Task: estimate the r2SCAN result for orthorhombic BiSrO2Br (#63) (absolute temperature 600 K).
Answer: κph 1.7 W/m-K, κ_lat without phonon-isotope scattering 1.7 W/m-K, phonon thermal conductivity for a grain size of 100 nm 1.5 W/m-K, lattice component of thermal diffusivity 0.88 mm²/s, volumetric specific heat at constant volume 1.88 MJ/(m³ K) and heat-capacity-weighted relative anharmonic linewidth (% of phonon frequency) 5.5

Q: What does r2SCAN give for orthorhombic Ta2Ba2TeO10 (#61) (absolute temperature 600 K)?
A: The κ_lat (a axis) is 1.8 W/m-K, the lattice thermal conductivity along the b axis is 0.98 W/m-K and the lattice thermal conductivity along [001] is 1.5 W/m-K.

Task: estimate the r2SCAN result for orthorhombic TaScP (#62) (absolute temperature 600 K) (remark: metallic, and in good metals electrons carry most of the heat; the lattice part leaves out scattering by electrons, so may be too high).
Answer: κ_lat (a axis) 6.8 W/m-K, lattice thermal conductivity along the b axis 9.6 W/m-K and lattice thermal conductivity along [001] 6.6 W/m-K

Q: What does r2SCAN give for ZrCuSiAs-type MnLaAsO (#129) (absolute temperature 300 K)?
A: The κ_lat (a axis) is 13 W/m-K, the lattice thermal conductivity along the b axis is 13 W/m-K and the lattice thermal conductivity along [001] is 5.3 W/m-K.

Q: What does r2SCAN give for C15 Co2Nb (absolute temperature 300 K) (remark: metallic, and in good metals electrons carry most of the heat; the lattice part leaves out scattering by electrons, so may be too high)?
A: The κph is 18 W/m-K, the κ_lat without phonon-isotope scattering is 18 W/m-K, the phonon thermal conductivity for a grain size of 100 nm is 13 W/m-K, the lattice component of thermal diffusivity is 6.0 mm²/s, the volumetric specific heat at constant volume is 2.96 MJ/(m³ K) and the heat-capacity-weighted relative anharmonic linewidth (% of phonon frequency) is 0.46.

Task: estimate the r2SCAN result for tetragonal In2CdGeN4 (#121) (absolute temperature 600 K).
Answer: κ_lat (a axis) 16 W/m-K, lattice thermal conductivity along the b axis 16 W/m-K and lattice thermal conductivity along [001] 14 W/m-K

Q: What does r2SCAN+U give for orthorhombic NiBa4SbO8 (#65) (absolute temperature 600 K)?
A: The κph is 2.4 W/m-K, the κ_lat without phonon-isotope scattering is 2.4 W/m-K, the phonon thermal conductivity for a grain size of 100 nm is 2.0 W/m-K, the lattice component of thermal diffusivity is 0.96 mm²/s, the volumetric specific heat at constant volume is 2.54 MJ/(m³ K) and the heat-capacity-weighted relative anharmonic linewidth (% of phonon frequency) is 5.3.

Task: estimate the r2SCAN result for half-Heusler YPdBi (F-43m) (at 600 K).
Answer: κph 2.9 W/m-K, κ_lat without phonon-isotope scattering 2.9 W/m-K, phonon thermal conductivity for a grain size of 100 nm 2.0 W/m-K, lattice component of thermal diffusivity 1.7 mm²/s, volumetric specific heat at constant volume 1.65 MJ/(m³ K) and heat-capacity-weighted relative anharmonic linewidth (% of phonon frequency) 1.9

Q: What does r2SCAN give for tetragonal VLaO4 (#88) (absolute temperature 600 K)?
A: The κ_lat (a axis) is 2.9 W/m-K, the lattice thermal conductivity along the b axis is 2.9 W/m-K and the lattice thermal conductivity along [001] is 2.3 W/m-K.

Task: estimate the r2SCAN result for tetragonal KIO4 (#88) (absolute temperature 300 K).
Answer: κph 1.3 W/m-K, κ_lat without phonon-isotope scattering 1.3 W/m-K, phonon thermal conductivity for a grain size of 100 nm 1.1 W/m-K, lattice component of thermal diffusivity 0.66 mm²/s, volumetric specific heat at constant volume 1.90 MJ/(m³ K) and heat-capacity-weighted relative anharmonic linewidth (% of phonon frequency) 4.0

Task: estimate the r2SCAN result for Li3AlMo2O6(AsO4)2 (P-1) (at 300 K).
Answer: κph 1.9 W/m-K, κ_lat without phonon-isotope scattering 1.9 W/m-K, phonon thermal conductivity for a grain size of 100 nm 1.8 W/m-K, lattice component of thermal diffusivity 0.72 mm²/s and volumetric specific heat at constant volume 2.67 MJ/(m³ K)

Task: estimate the r2SCAN result for tetragonal PtRuZr2Sb2 (#122) (absolute temperature 300 K).
Answer: κ_lat (a axis) 12 W/m-K, lattice thermal conductivity along the b axis 12 W/m-K and lattice thermal conductivity along [001] 10 W/m-K